Compound	Symmetry	Functional	Remark	Result
Nb32Ge15B	Cm	PBEsol	-	unit cell volume (96 atoms) 1590 Å³; volume per atom 16.56 Å³
SnInRh3Se2	R-3m	r²SCAN+rVV10	-	unit cell volume (hexagonal axes) 388.3 Å³; number of atoms in the cell 21
Ba2HfPbO6	P4/mmm	MACE-MPA-0 (machine-learned potential)	-	unit cell volume 155.8 Å³; number of atoms in the cell 10
BiTaK2O6	P4/mmm	PBEsol	-	unit cell volume (Z = 1) 136.4 Å³
CuAlSeS	Cc	r²SCAN+rVV10	-	unit cell volume (Z = 4) 315.2 Å³
Al2AsSb	P3m1	PBE+D3	-	unit cell volume 210.1 Å³; number of atoms in the cell 8
In4CuZnO8	F-43m	BLYP	-	unit cell volume (56 atoms) 781.4 Å³
AuCs6I2Br3	C2/m	r²SCAN+rVV10	-	unit cell volume (24 atoms) 1199 Å³
Cs2Ag2ZnHgSe4	C222	PBEsol	doubtful: it relaxed to a cell whose proportions differ from the given one's by over 8%	unit cell volume 536.7 Å³; number of formula units Z 2
GaIn2As2Sb	P3m1	r²SCAN	-	unit cell volume (Z = 1) 172.8 Å³
Ge3SiO8	P2/m	rigid-ion Morse (force field)	-	unit cell volume 109.6 Å³; number of atoms in the cell 12; volume per atom 9.135 Å³
GaP	-	LAK	-	unit cell volume (Z = 4) 168.1 Å³; volume per atom 21.02 Å³
Nb2S5	Cmmm	PET-MAD-S 1.6 (machine-learned potential)	-	unit cell volume (Z = 2) 348.3 Å³
ZnS	R3m	PET-OMAD-S (machine-learned potential)	-	unit cell volume (hexagonal axes, Z = 12) 461.4 Å³
SnCdLi2Te2Se2	Fmm2	HSE06	-	unit cell volume 939.4 Å³; number of formula units Z 4
Al8Ni4Co3Mn	I4/mmm	PBEsol	-	unit cell volume 370.6 Å³; number of formula units Z 2
CrCsF3	P3121	r²SCAN+rVV10	-	unit cell volume 241.2 Å³; number of formula units Z 3
AlOs2Ta	Fm-3m	MACE-MPA-0 (machine-learned potential)	-	unit cell volume (16 atoms) 238.9 Å³; volume per atom 14.93 Å³
CdBa2B2O6	C2/m	LDA	-	unit cell volume (Z = 2) 284.3 Å³; volume per atom 12.92 Å³
Cu7Ti	Fm-3m	r²SCAN	-	unit cell volume 392.1 Å³; number of formula units Z 4
LaNaS2	R-3m	PET-OMat-S (machine-learned potential)	-	unit cell volume (hexagonal axes, 12 atoms) 309.6 Å³
Heusler TiNi2Ga	Fm-3m	HSE06	-	unit cell volume (16 atoms) 198.7 Å³
Hg5Se4Te	R3m	BEEF-vdW	-	unit cell volume (hexagonal axes, 30 atoms) 995.6 Å³; volume per atom 33.19 Å³
Ba3AsN	Pnma	r²SCAN+rVV10	-	unit cell volume 618.2 Å³; number of atoms in the cell 20; volume per atom 30.91 Å³